r²SCANh gives SrBi2Nb2O9 (Cmc21) a volume of the unit cell (56 atoms) of 773.4 Å³.
PBEsol gives SrK₆F₈ (R3̄) a cell volume V (hexagonal axes) of 843.9 Å³ and a number of atoms in the cell of 45.
r²SCAN+rVV10 gives wurtzite ZnS (P63mc) a volume of the unit cell (4 atoms) of 77.44 Å³ and a volume per atom of 19.36 Å³.
r²SCAN gives Au₅AgSb (P4/mmm) a unit cell volume of 138.0 Å³ and a number of atoms in the cell of 7.
r²SCAN gives Sc₂InSn₃ (I4₁/amd) a cell volume of 557.8 Å³ and a number of formula units Z of 4.
EAM (force field) predicts that WCo₅PtAl (Amm2) has a cell volume V of 202.8 Å³ and a number of atoms in the cell of 16.
r²SCAN predicts that Fe₆CrMo₂Mn₃ (Immm) (remark: doubtful) has a unit cell volume (24 atoms) of 298.9 Å³ and a volume per atom of 12.46 Å³.
PET-MAD-S 1.6 (machine-learned potential) predicts that GaAl3BAs5 (R3m) has a unit cell volume (hexagonal axes) of 632.2 Å³ and a number of atoms in the cell of 30.
PBE predicts that Ta₃Ir₂Be₇ (R3̄m) has a unit cell volume (hexagonal axes, Z = 3) of 430.9 Å³.
r²SCAN predicts that Co₅Al₃ (Cmmm) has a volume of the unit cell of 182.7 Å³ and a number of atoms in the cell of 16.
r²SCAN+U predicts that Rb4Ti3F12 (I4/mmm) has a unit cell volume of 608.8 Å³ and a number of atoms in the cell of 38.
PET-OMAD-S (machine-learned potential) gives Ag₂AlGaSe₄ (I4̄) a cell volume V of 387.0 Å³, a number of formula units Z of 2 and a volume per atom of 24.18 Å³.
PBEsol gives MoPb₃S₆Se₂ (C2/m) a conventional cell volume (24 atoms) of 612.8 Å³.
PBE predicts that UScCoIr₅ (P4/mmm) has a volume of the unit cell of 124.6 Å³, a number of atoms in the cell of 8 and a volume per atom of 15.58 Å³.
PBE gives Ge₃C (P4̄m2) a conventional cell volume (Z = 1) of 70.38 Å³.
rigid-ion Morse (force field) gives geikielite (magnesium titanate) (R3̄) a unit cell volume (hexagonal axes, Z = 6) of 317.0 Å³.
r²SCAN predicts that In₄GaSb₅ (R3m) has a cell volume (hexagonal axes, 30 atoms) of 1019 Å³.
r²SCAN predicts that ZnGa₃ON₃ (P1) has a unit cell volume of 370.9 Å³ and a number of formula units Z of 4.
r²SCAN gives NaCuSn₃ (I4mm) a conventional cell volume of 250.8 Å³, a number of atoms in the cell of 10 and a volume per atom of 25.08 Å³.
r²SCAN gives RbNaTa2O6 (R3m) a unit cell volume (hexagonal axes, 30 atoms) of 382.8 Å³.
rev-vdW-DF2 gives Ag4Bi3SbO4S4 (I4mm) a cell volume of 562.7 Å³ and a number of formula units Z of 2.
PBEsol gives diniobium carbide (Nb₂C) (Pnnm) a unit cell volume (Z = 2) of 82.11 Å³.
r²SCAN gives CaCu5-type SrCu₅ (P6/mmm) a cell volume V (6 atoms) of 94.26 Å³.
PET-OMAD-S (machine-learned potential) gives hexagonal close-packed zinc a unit cell volume (2 atoms) of 28.32 Å³ and a volume per atom of 14.16 Å³.